| Formula | Symmetry | Functional | Remark | Net moment per formula unit [μB] |
|---|---|---|---|---|
| NaCoMnGeO6 | P312 | DFT (r2SCAN) | the magnetic order is undecided | 0.00 |
| NaLaSn | P63/mmc | r²SCANh | - | 0.00 |
| KLi2PS4 | I-42m | r²SCAN+rVV10 | - | 0.00 |
| Tl2MgUSe4 | P2/m | r²SCAN+rVV10 | - | 0.00 |
| Mn2AsF | I212121 | DFT (r2SCAN) | - | 0.00 |
| NaPt8Si6 | P4/mmm | DFT (r2SCAN) | - | 0.00 |
| CaIn3P3 | P3m1 | DFT (r2SCAN) | - | 0.00 |
| Co3PdPt2 | P3m1 | DFT (PBEsol) | another spin order may be lower | 6.39 |
| Cu4Pd2Co8NiPt | I4/mmm | DFT-LDA | another spin order may be lower | 14.49 |
| LaGeBO5 | P31 | DFT (r2SCAN) | - | 0.00 |
| EuTe2 | I4/mmm | r²SCAN+rVV10 | the magnetic order is undecided | 6.46 |
| Rb4CuSb2Cl12 | C2/m | r²SCAN+U+rVV10 | - | 0.00 |
| MnAuNbS4 | P4/nmm | r²SCAN+rVV10 | - | 0.15 |
| RbAg2HfF8 | C2/m | DFT (r2SCAN) | - | 1.00 |
| IrSnBi3Br2 | Cm | DFT (PBE) | - | 0.00 |
| Cs2HgPb | I-42d | DFT (r2SCAN) | - | 0.00 |